Simulation summary

| crystal | space group | method | result |
|---|---|---|---|
| CsNpTe2 | #194 | r²SCAN+rVV10 | ab-plane effective electron mass 0.39 m₀; me* along c 0.64 m₀ |
| K2U3SnS8 | #160 | r²SCAN+rVV10 | ab-plane effective electron mass 2.2 m₀ |
| CsRbGeTeS2 | #12 | r²SCAN+rVV10 | me* (9° from a*) 0.80 m₀; electron effective mass me* along the b direction 1.9 m₀; effective mass of electrons at an angle of 9° to the crystallographic c axis 3.7 m₀ |
| LiSrPuSe3 | P21/m | r²SCAN+rVV10 | electron effective mass me* along the b direction 5.2 m₀; a-axis electron effective mass 25 m₀ |
| CsLuS2 | #194 | r²SCAN+rVV10 | ab-plane effective electron mass 0.43 m₀; me* along c 0.52 m₀ |
| Na2ZnGeO4 | #7 | r2SCAN meta-GGA | electron effective mass me* along the b direction 0.37 m₀; a-axis electron effective mass 0.39 m₀; effective mass of electrons along the ab-plane normal 0.40 m₀ |
| La3Mo2O10 | #1 | r²SCAN+U | me* (19° from a*) 4.8 m₀; effective mass of electrons at an angle of 25° to the crystallographic c axis 6.8 m₀; conduction-band effective mass at 25° to the b direction 8.2 m₀ |
| KBiGeS4 | #14 | r²SCAN+rVV10 | electron effective mass along a direction 8° from [100] 0.39 m₀; electron effective mass me* along the b direction 0.51 m₀; me* at 8° from the ab-plane normal 4.6 m₀ |